Compound & Space group & Functional & Remark & Result \\
\hline
melt-quenched amorphous (Al₂O₃)₀.₂₇₆(SiO₂)₀.₅₀₇(La₂O₃)₀.₂₁₆ & - & r²SCAN+rVV10 & a learned potential made the glass & density 4.06 g/cm3 \\
Fr₂SbH & No. 63 & r²SCAN+rVV10 & - & density 5.89 g/cm3; energy relative to competing phases -34 meV per atom \\
Y₆GaSi₂ & No. 189 & r²SCAN & - & density 4.71 g/cm3; energy relative to competing phases 32 meV per atom; cohesive energy of the solid 4.71 eV/atom; DOS at EF 0.44 per eV per atom \\
Ba₃SrU₂O₉ & No. 5 & r²SCAN+U & - & density 7.16 g/cm3 \\
a-Fe₆₄Ni₁₀B₂₆ (at.%) & - & r²SCAN & a learned potential made the glass & density 7.36 g/cm3 \\
LaY₂GaO₆ & No. 33 & r²SCAN & - & density 5.52 g/cm3; energy relative to competing phases 26 meV per atom; cohesive energy of the solid 6.61 eV/atom \\
RhCdIn & No. 70 & r²SCAN & - & density 9.13 g/cm3; cohesive energy of the solid 3.24 eV/atom; DOS at EF 0.47 per eV per atom \\
LaCu₂InO₅ & No. 2 & r²SCAN & - & density 6.28 g/cm3; energy relative to competing phases 53 meV per atom; cohesive energy of the solid 4.99 eV/atom \\
Nb2MoWS8 & Pmm2 & r²SCAN+D3(BJ) & - & density 5.341 g/cm3; nearest-neighbor distance averaged over all atoms 2.418 Å; lattice constant a 3.258 Å; b-axis lattice constant 12.19 Å; c-axis length 5.655 Å; average distance from the Nb site to its 6 nearest neighbors 2.453 Å \\
SrPdPtIn₂ & No. 129 & r²SCAN & - & density 8.78 g/cm3 \\
Gd₂RuO₅ & No. 62 & r²SCAN & - & density 7.29 g/cm3; energy relative to competing phases 154 meV per atom; cohesive energy of the solid 6.24 eV/atom \\
Nb₂TiSnS₄Se₄ & No. 12 & r²SCAN+rVV10 & - & density 5.089 g/cm3; nearest-neighbor distance averaged over all atoms 2.535 Å; lattice constant a 24.74 Å; b-axis lattice constant 3.518 Å; c-axis length 6.167 Å; ∠(a, c) of the conventional cell 104.4 degrees \\
Cr2WSe5 & P312 & r²SCAN+rVV10 & - & density 6.68 g/cm3; energy relative to competing phases 65 meV per atom; cohesive energy of the solid 4.36 eV/atom; DOS at EF 0.20 per eV per atom \\
CdPb₃S₃Se & No. 160 & HSE06 & - & density 7.393 g/cm3; nearest-neighbor distance averaged over all atoms 2.915 Å; lattice constant a 4.162 Å; c-axis length 40.83 Å; average distance from the Cd site to its 6 nearest neighbors 2.798 Å \\
Cu₃VO₄ & No. 121 & r²SCAN+U+rVV10 & - & density 5.47 g/cm3; energy relative to competing phases 13 meV per atom \\
Ho₅S₇ & No. 12 & PBEsol & - & density 6.70 g/cm3; energy relative to competing phases 16 meV per atom; DOS at EF 0.12 per eV per atom \\
Ti₅Co₈Cu₂In₅ & No. 87 & r²SCAN & - & density 8.22 g/cm3; energy relative to competing phases 19 meV per atom; cohesive energy of the solid 4.29 eV/atom; DOS at EF 0.38 per eV per atom \\
MnFe₃Sc₄O₁₂ & No. 157 & r²SCAN+U & - & density 4.45 g/cm3; energy relative to competing phases 18 meV per atom \\
Ti₂CO₂ & No. 164 & r²SCAN+rVV10 & - & density 4.30 g/cm3; energy relative to competing phases 162 meV per atom; cohesive energy of the solid 6.94 eV/atom \\
Cs₃Mn₂Br₇ & No. 139 & r²SCAN+rVV10 & - & density 4.38 g/cm3; energy relative to competing phases 15 meV per atom; cohesive energy of the solid 3.32 eV/atom \\
LiPrTe & P4/nmm & r²SCAN & - & density 5.95 g/cm3; energy relative to competing phases 61 meV per atom; DOS at EF 0.49 per eV per atom \\
melt-quenched amorphous Ge₂₄Sb₃₆Se₄₀ (at.%) & - & r²SCAN+rVV10 & a learned potential made the glass & density 5.273 g/cm3; modulus of elasticity in tension 27.7 GPa; average atomic coordination 2.89; mean bond length ⟨d⟩ 2.620 Å; formation energy per atom -0.0658 eV/atom \\
melt-quenched amorphous (HfO₂)₀.₆₃(TiO₂)₀.₂₇(SiO₂)₀.₁ & - & r²SCAN+rVV10 & a learned potential made the glass & density 7.301 g/cm3; modulus of elasticity in tension 129.394 GPa; ⟨CN_cation⟩ 5.965; mean bond length ⟨d⟩ 2.032 Å; formation energy per atom -3.526 eV/atom \\
Gd₂IrO₅ & No. 130 & r²SCAN & - & density 9.45 g/cm3; cohesive energy of the solid 6.33 eV/atom; DOS at EF 0.243 per eV per atom \\